First-principles data

Formula & Space group & Case & Theory & Remark & Result \\
\hline
Ir$_2$Sb$_2$ScTa & Pmn2$_1$, no. 31 & electron carriers & r2SCAN+SOC & The undoped crystal's own electrons and holes change the coefficient by 10 μV/K or more up to 10¹⁹ per cm³ at 900 K, and the second set's often at heavier doping and lower temperature too. Those values hang on the gap, and on giving electrons and holes the same relaxation time. HSE06 gives these bands a gap of 1.12 eV & S (900 K, doping 1e+18 cm⁻³) -246 uV/K; S (900 K, doping 1e+19 cm⁻³) -406 uV/K; S (900 K, doping 1e+20 cm⁻³) -235 uV/K; S (900 K, doping 1e+21 cm⁻³) -92 uV/K \\
AlAuNb & P$\bar{6}$m2, no. 187 & in the HfAuAl lattice & PBEsol+DMFT & - & max. long-lived d moment (PM state) 0.227 μB; maximum equal-time d-shell moment 1.824 μB; quasiparticle mass enhancement 1.198 \\
Mg$_3$O$_6$W & R$\bar{3}$, no. 148 & - & r²SCAN & - & second-order elastic constant C$_{15}$ 26.0 GPa \\
Al$_2$As$_4$Ca$_3$ & C2/c, no. 15 & Ca vacancy (V$_{\mathrm{Ca}}$), 8f site at (0.12, 0.37, 0.98), most favorable growth conditions for the defect & r2SCAN with HSE06 band edges & - & formation energy with the Fermi level at midgap 0.25 eV \\
C$_3$Nb$_2$Ta$_3$Ti & P3m1, no. 156 & - & GGA-PBEsol & - & lowest zone-center optical phonon frequency (negative if imaginary) -31.00 1/cm \\
W4GeSi7 & P4mm & - & r²SCAN & - & V/N 13.6 A^3/atom \\
AgAuMg$_2$ & P4/mmm, no. 123 & neutral Ag vacancy (V$_{\mathrm{Ag}}$), 32-site supercell & r²SCAN & - & average DOS within approximately ±0.4 eV of the Fermi level 0.276 states/eV per atom \\
AlBa$_2$O$_6$Os & Fm$\bar{3}$m, no. 225 & - & r2SCAN shifted to the HSE06 gap & - & direct-transition absorption coefficient α(589 nm) 0.00 per μm; limiting efficiency of a 0.5-micrometre-thick solar cell based on the direct absorption spectrum 7.7 % \\